With PBEsol+DMFT, we obtain for TcPt3O6 in Cmmm an electronic specific-heat coefficient γ of 7.81 mJ/(mol K²).
With DFT (r2SCAN), we obtain for the La-In-Al compound La14InAl in P4/mmm, No. 123 a distance to the convex hull of 29 meV atom⁻¹, an E_coh per atom of 3.95 eV/atom, a total density of states (TDOS) at E_F of 1.01 per eV per atom, a Sommerfeld parameter γ from the bare DOS at E_F of 38.2 mJ/(mol K²) and a D_calc of 6.24 g/cm3.
Calculations on Y2CuGa in P21/m with DFT (r2SCAN) yield a distance to the convex hull of 29 meV atom⁻¹, an E_coh per atom of 4.22 eV/atom, a total density of states (TDOS) at E_F of 0.57 per eV per atom, a Sommerfeld parameter γ from the bare DOS at E_F of 5.40 mJ/(mol K²) and a D_calc of 5.66 g/cm3.
Calculations on the Ba-Mg-Ga-Sn compound Ba2MgGa4Sn3 in P-4m2, No. 115 with DFT (r2SCAN) yield a distance to the convex hull of 77 meV atom⁻¹, an E_coh per atom of 3.12 eV/atom, a total density of states (TDOS) at E_F of 0.34 per eV per atom, a Sommerfeld parameter γ from the bare DOS at E_F of 8.1 mJ/(mol K²), a D_calc of 5.79 g/cm3 and a DFT+SOC formation energy of -0.427 eV/atom.
Calculations on the Ca-Mg-Ga compound CaMgGa2 in Fm-3m, No. 225 with DFT (r2SCAN) yield a distance to the convex hull of 121 meV atom⁻¹, an E_coh per atom of 2.70 eV/atom, a total density of states (TDOS) at E_F of 0.22 per eV per atom, a Sommerfeld parameter γ from the bare DOS at E_F of 2.08 mJ/(mol K²) and a D_calc of 4.00 g/cm3.
With DFT (r2SCAN), we obtain for PbCuHgO4 in Imma a distance to the convex hull of 43 meV atom⁻¹, an E_coh per atom of 3.35 eV/atom, a total density of states (TDOS) at E_F of 0.07 per eV per atom, a Sommerfeld parameter γ from the bare DOS at E_F of 1.12 mJ/(mol K²), a D_calc of 9.22 g/cm3 and a DFT+SOC formation energy of -0.670 eV/atom.
With DFT (r2SCAN), we obtain for CsCrPuO6 in Imma a distance to the convex hull of 179 meV atom⁻¹, an E_coh per atom of 4.98 eV/atom, a total density of states (TDOS) at E_F of 0.10 per eV per atom, a Sommerfeld parameter γ from the bare DOS at E_F of 2.16 mJ/(mol K²), a D_calc of 6.31 g/cm3 and a DFT+SOC formation energy of -2.336 eV/atom.
With DFT (r2SCAN), we obtain for the Mn-Ni-Au compound MnNiAu in Imm2, No. 44 a distance to the convex hull of 97 meV atom⁻¹, an E_coh per atom of 3.94 eV/atom, a total density of states (TDOS) at E_F of 0.32 per eV per atom, a Sommerfeld parameter γ from the bare DOS at E_F of 2.28 mJ/(mol K²), a D_calc of 12.17 g/cm3 and a DFT+SOC formation energy of -0.189 eV/atom.
With r²SCAN+rVV10, we obtain for the potassium gold antimonide K3Au3Sb2 in R-3m, No. 166 a constant-volume heat capacity at 50 K of 117.6 J/(mol K), a constant-volume heat capacity at 100 K of 168.8 J/(mol K), a constant-volume heat capacity at 200 K of 190.4 J/(mol K), a constant-volume heat capacity at 298 K of 195.2 J/(mol K), a constant-volume heat capacity at 600 K of 198.4 J/(mol K) and a constant-volume heat capacity at 1000 K of 199.2 J/(mol K).
With DFT (r2SCAN), we obtain for the cobalt manganese sulfide Co4MnS8 in C2/m, No. 12 a vibrational entropy S_vib at T = 50 K of 16 J/(mol K), a vibrational entropy S_vib at T = 100 K of 70 J/(mol K), a vibrational entropy S_vib at T = 200 K of 203 J/(mol K), a vibrational entropy S_vib at T = 298 K of 309 J/(mol K), a vibrational entropy S_vib at T = 600 K of 520 J/(mol K) and a vibrational entropy S_vib at T = 1000 K of 682 J/(mol K).
With DFT (r2SCAN), we obtain for Dy3BeCrS7 in P63 a vibrational entropy S_vib at T = 50 K of 34 J/(mol K), a vibrational entropy S_vib at T = 100 K of 103 J/(mol K), a vibrational entropy S_vib at T = 200 K of 238 J/(mol K), a vibrational entropy S_vib at T = 298 K of 337 J/(mol K), a vibrational entropy S_vib at T = 600 K of 533 J/(mol K) and a vibrational entropy S_vib at T = 1000 K of 683 J/(mol K).
With PBEsol+DMFT, we obtain for the samarium cobalt germanide SmCoGe in P4/nmm, No. 129 an electronic specific-heat coefficient γ of 10.206 mJ/(mol K²).
With r²SCAN+U, we obtain for the copper nickel oxide CuNi3O4 in Cmmm, No. 65 a vibrational entropy S_vib at T = 50 K of 4.8 J/(mol K), a vibrational entropy S_vib at T = 100 K of 30.4 J/(mol K), a vibrational entropy S_vib at T = 200 K of 98.4 J/(mol K), a vibrational entropy S_vib at T = 298 K of 157.6 J/(mol K), a vibrational entropy S_vib at T = 600 K of 282.4 J/(mol K) and a vibrational entropy S_vib at T = 1000 K of 380.8 J/(mol K).
With r²SCAN+rVV10, we obtain for the cesium tin sulfide Cs2SnS3 in C2/m, No. 12 a constant-volume heat capacity at 50 K of 73.8 J/(mol K), a constant-volume heat capacity at 100 K of 106.8 J/(mol K), a constant-volume heat capacity at 200 K of 132.6 J/(mol K), a constant-volume heat capacity at 298 K of 141.0 J/(mol K), a constant-volume heat capacity at 600 K of 147.6 J/(mol K) and a constant-volume heat capacity at 1000 K of 148.8 J/(mol K).
With DFT (r2SCAN), we obtain for the Ru-Au-Al compound Ru4AuAl5 in P4/mmm, No. 123 a distance to the convex hull of 39 meV atom⁻¹, an E_coh per atom of 5.35 eV/atom, a total density of states (TDOS) at E_F of 0.54 per eV per atom, a Sommerfeld parameter γ from the bare DOS at E_F of 12.7 mJ/(mol K²), a D_calc of 8.90 g/cm3 and a DFT+SOC formation energy of -0.695 eV/atom.
With r²SCAN+rVV10, we obtain for the copper indium aluminum selenide CuIn4AlSe8 in P-42m, No. 111 a constant-volume heat capacity at 50 K of 136 J/(mol K), a constant-volume heat capacity at 100 K of 239 J/(mol K), a constant-volume heat capacity at 200 K of 311 J/(mol K), a constant-volume heat capacity at 298 K of 330 J/(mol K), a constant-volume heat capacity at 600 K of 344 J/(mol K) and a constant-volume heat capacity at 1000 K of 347 J/(mol K).
With DFT (r2SCAN), we obtain for La2Te4O11 in C2/c a vibrational entropy S_vib at T = 50 K of 44 J/(mol K), a vibrational entropy S_vib at T = 100 K of 134 J/(mol K), a vibrational entropy S_vib at T = 200 K of 296 J/(mol K), a vibrational entropy S_vib at T = 298 K of 422 J/(mol K), a vibrational entropy S_vib at T = 600 K of 682 J/(mol K) and a vibrational entropy S_vib at T = 1000 K of 889 J/(mol K).
Calculations on Ta2BC in Cmcm, No. 63 with DFT (r2SCAN) yield a distance to the convex hull of 46 meV atom⁻¹, an E_coh per atom of 8.17 eV/atom, a total density of states (TDOS) at E_F of 0.32 per eV per atom, a Sommerfeld parameter γ from the bare DOS at E_F of 3.08 mJ/(mol K²), a D_calc of 14.11 g/cm3 and a DFT+SOC formation energy of -0.742 eV/atom.
With DFT (r2SCAN), we obtain for the Hf-Fe-Ga compound Hf2Fe3Ga4 in Fmmm, No. 69 a distance to the convex hull of 21 meV atom⁻¹, an E_coh per atom of 4.58 eV/atom, a total density of states (TDOS) at E_F of 0.34 per eV per atom, a Sommerfeld parameter γ from the bare DOS at E_F of 7.11 mJ/(mol K²), a D_calc of 9.92 g/cm3 and a DFT+SOC formation energy of -0.347 eV/atom.
With r²SCAN+U, we obtain for majindeite (Mg2Mo3O8) a vibrational entropy S_vib at T = 50 K of 6 J/(mol K), a vibrational entropy S_vib at T = 100 K of 31 J/(mol K), a vibrational entropy S_vib at T = 200 K of 109 J/(mol K), a vibrational entropy S_vib at T = 298 K of 190 J/(mol K), a vibrational entropy S_vib at T = 600 K of 377 J/(mol K) and a vibrational entropy S_vib at T = 1000 K of 533 J/(mol K).
With DFT (r2SCAN), we obtain for the Nb-Fe-Ni-Ga compound NbFeNiGa in I-4m2, No. 119 a distance to the convex hull of 85 meV atom⁻¹, an E_coh per atom of 4.89 eV/atom, a total density of states (TDOS) at E_F of 0.55 per eV per atom, a Sommerfeld parameter γ from the bare DOS at E_F of 5.20 mJ/(mol K²) and a D_calc of 8.65 g/cm3.
With DFT (r2SCAN), we obtain for half-Heusler ScPdBi a frequency of the lowest Γ-point optical mode (negative values denote imaginary frequencies) of 147.9 cm-1, an α_V/3 (300 K) of 10.67 ppm/°C, a thermodynamic Grüneisen parameter γ_th at room temperature of 1.762, a Cp (300 K) of 72.96 J/(mol K) and a S at 298.15 K of 113.25 J/(mol K).
Calculations on o-MoRuP with DFT (r2SCAN) yield a distance to the convex hull of 0.0 meV atom⁻¹, an E_coh per atom of 5.67 eV/atom, a total density of states (TDOS) at E_F of 0.41 per eV per atom, a Sommerfeld parameter γ from the bare DOS at E_F of 2.88 mJ/(mol K²) and a D_calc of 9.36 g/cm3.
Calculations on the Sc-Hf-Pd compound ScHfPd3 in C2/m, No. 12 with DFT (r2SCAN) yield a distance to the convex hull of 74 meV atom⁻¹, an E_coh per atom of 5.32 eV/atom, a total density of states (TDOS) at E_F of 0.44 per eV per atom, a Sommerfeld parameter γ from the bare DOS at E_F of 5.20 mJ/(mol K²), a D_calc of 10.49 g/cm3 and a DFT+SOC formation energy of -0.784 eV/atom.